{"compound": "NiCu6Zn5", "space_group": "Immm", "method": "r²SCAN", "orbital-resolved DOS at EF for Ni 3d (eV⁻¹ per Ni atom)": 0.61, "orbital-resolved DOS at EF for Cu 3d (eV⁻¹ per Cu atom)": 0.081, "orbital-resolved DOS at EF for Zn 3d (eV⁻¹ per Zn atom)": 0.007}